| formula | space group | system | method | remark | result |
|---|---|---|---|---|---|
| CdCu₂GeTeSe₃ | No. 8 | V_Ge defect, optimal growth conditions for forming the defect | r2SCAN+rVV10 with HSE06 band edges | - | defect formation energy ΔHD,q (q = +2, EF = EV) 2.12 eV; defect formation energy ΔHD,q (q = -1, EF = EV) 2.85 eV; defect formation energy ΔHD,q (q = -2, EF = EV) 3.45 eV; defect formation energy ΔHD,q (q = -3, EF = EV) 4.69 eV |
| GaZnHfMg | No. 47 | at the lattice parameters of MgTiZnGa | WC | - | density of states within about 0.2 eV of the Fermi energy 0.317 states/eV per atom; average Fermi velocity 6.311 10⁵ m/s |
| IrCo₃Fe | No. 12 | - | r2SCAN | - | DOS(EF) (with SOC) 0.71 per eV per atom; spin-orbit-corrected cohesive energy E_coh 4.98 eV per atom |
| Sr2MgCu4Sn3 | P-4m2 | - | r2SCAN | - | worst-axis resistivity scaling figure of merit ρ0 × λ 19.3 ×10⁻¹⁶ Ω m² |
| Ge₅As₂Te₈ | No. 164 | - | HSE06 + SOC | - | Seebeck coefficient α at room temperature without doping 178 μV K⁻¹ |
| SnZnTi₆ | No. 187 | - | r2SCAN | - | shear modulus of elasticity 43 GPa; Young's modulus (Y) 115 GPa |
| MnSrSbO₆ | No. 149 | T = 300 K | r2SCAN+U | - | wavenumber below which modes carry 50% of the heat in a polycrystal with 100 nm grains 67 1/cm; wavenumber below which modes carry 90% of the heat in a polycrystal with 100 nm grains 164 1/cm |
| VNbTa₃ | No. 12 | - | mBEEF | doubtful: it includes the strain energy of another functional's geometry | enthalpy of formation 0.04 eV per atom |